Simulation summary

Crystal; Space group; Theory; Remark; Result
DyCoSi2; Cmcm; r2SCAN; 4f moments left out; total magnetic moment per formula unit 0.00 μ_B
DyP2Ru2; I4/mmm; r2SCAN; 4f moments left out; magnetic moment 0.00 μB per formula unit
CoFe3Pt2; P3m1; PBEsol; another spin order may be lower; magnetic moment 10.36 μB/formula unit
CuMnO7V2; C2; PBE; another spin order may be lower; total magnetic moment per formula unit 4.00 μB
NbOSb3Sr3; Pnma; r2SCAN; -; net magnetic moment 0.00 μB/formula unit
YFeAl4; Pmma; r2SCAN; -; magnetic moment per formula unit 0.00 μB
AlLiPdPt; F-43m; PBEsol; -; magnetic moment per formula unit 0.00 μB
MnFeSi2; P21; r2SCAN; -; magnetic moment 3.07 μB/formula unit